* NiRhGe [Pnma]: r2SCAN absorption of a small sphere in water (400 to 700 nm) 14 μm²/μm³, absorption of a small sphere in water (700 to 1350 nm) 4.8 μm²/μm³
* La3CuSnSe7 [P63], holes: HSE06 + SOC Seebeck coefficient at 600 K (doping 1e+18 per cm³) 613 μV/K, Seebeck coefficient at 600 K (doping 1e+19 per cm³) 415 μV/K, Seebeck coefficient at 600 K (doping 1e+20 per cm³) 222 μV/K, Seebeck coefficient at 600 K (doping 1e+21 per cm³) 61 μV/K
* ScVNO [P4/mmm], on the lattice of LuVNO: mTASK net moment 0.0 μB per atom
* Na2CdS2 (321) [Ibam]: r²SCAN+rVV10 surface energy 0.5 J/m²
* C10H4N2S6 [P-1]: r²SCAN+rVV10 shifted to the HSE06 gap refractive index at 589 nm (at 24° from b) 1.67, refractive index at 589 nm (at 6° from a) 2.31, refractive index at 589 nm (at 29° from c) 2.48
* Ag6SbAsS6 [R3], free holes: HSE06 + SOC Seebeck coefficient at 600 K (doping 1e+18 per cm³) 509 μV/K, Seebeck coefficient at 600 K (doping 1e+19 per cm³) 313 μV/K, Seebeck coefficient at 600 K (doping 1e+20 per cm³) 136 μV/K
* PtSbSe [Pmn21], (010) surface, 10.3 Å film: HSE06 density of states within about 0.2 eV of the Fermi level 0.609 states/eV per atom
* Y6BiSb2Se3 [C2/m]: r²SCAN+rVV10 shear modulus 44.3 GPa, Young's modulus 111 GPa, Poisson ratio 0.25, density 6.32 g/cm³, hydrostatic bulk modulus 73.1 GPa, universal anisotropy index 1.3
* CeNiSnH [Pnma]: r2SCAN bulk modulus 79 GPa
* Ag3Co3Al [R3m], spins ferromagnetic: PBEsol volume 14 Å³ per atom
* MgI2(0001) [P-3m1]/AlF3(01-12) [R-3c] interface: r²SCAN+rVV10 work of separation 0.161 J/m², shortest distance across 3.20 Å, interface dipole -0.0681 eV
* Hf6ZrAl [Amm2]: r2SCAN width of hyperbolic range 0.00 eV, mean interband ε2 from 800 to 2500 nm 52
* Mg2Rh3Ge [Cmmm]: r2SCAN permittivity at 633 nm (ε1) -0.67, permittivity at 633 nm (ε2) 18
* Ba4In6O13 [Iba2]: HSE06 + SOC undoped conductivity over relaxation time (a, 900 K) 0.00019 ×10¹⁸ per Ω m s, undoped conductivity over relaxation time (b, 900 K) 0.00010 ×10¹⁸ per Ω m s, undoped conductivity over relaxation time (c, 900 K) 0.00021 ×10¹⁸ per Ω m s
* CaAgBi [P6_3/mmc]: r²SCAN + SOC (remark: The undoped crystal's own electrons and holes change the coefficient by 10 μV/K or more up to 10²⁰ per cm³ at 300 K, up to 10²⁰ at 600 K and up to 10²⁰ at 900 K, and the second set's often at heavier doping and lower temperature too. Those values, of which some even have their sign reversed, hang on the overlap, and on giving electrons and holes the same relaxation time. r2SCAN can close a real gap. HSE06 gives these bands no gap) undoped Seebeck coefficient (a, 300 K) -42 μV/K, undoped Seebeck coefficient (a, 600 K) -65 μV/K, undoped Seebeck coefficient (a, 900 K) -79 μV/K, undoped Seebeck coefficient (c, 300 K) -18 μV/K, undoped Seebeck coefficient (c, 600 K) -23 μV/K, undoped Seebeck coefficient (c, 900 K) -21 μV/K
* LaCoNiAs2 [I-4m2], -3% uniaxial strain along [001]: PBEsol+SOC theoretical band gap 0.0 eV
* WNi3Rh2 [Cmmm]: r2SCAN cohesive energy with spin-orbit coupling 5.37 eV/atom
* Sr2NiPtO6 [P-3m1]: LDA+U (remark: doubtful) hole mass (harmonic mean over directions) 2.912 m_e
* Ga2TeS2 [Cc], sulfur-site fluorine, site 4a at 0.19 0.09 0.61, in the growth that favours it most: r²SCAN+rVV10 with HSE06 band edges formation energy with Fermi level at valence band top (charge +1) -0.23 eV, formation energy with Fermi level at valence band top (charge 0) 1.46 eV, formation energy with Fermi level at valence band top (charge -1) 2.90 eV
* CoRuRh4 [Pmmm]: r2SCAN volume 13 Å³ per atom
* CaPd3Ge [P4mm]: PBEsol lowest optical phonon at the zone centre (negative if imaginary) 97.98 cm⁻¹, resistivity from phonons at 300 K (in the basal plane) 10.60 μΩ cm, resistivity from phonons at 300 K (along c) 6.888 μΩ cm, electron-phonon coupling constant λ 0.165, electrons' mean free path at 300 K 23.30 nm
* RuCoAl [Cmcm], +1.6% biaxial strain in the (001) plane, other dimensions held: r2SCAN (remark: without LO-TO splitting) top optical phonon 405 cm⁻¹
* C8H16Au2N8Zn [C2/m]: r²SCAN + SOC undoped Seebeck coefficient (second, 900 K) -1049 μV/K, undoped Seebeck coefficient (third, 900 K) -424 μV/K
* HfV3Si2C2 [P3m1]: PBEsol resistivity at 300 K 36 μΩ cm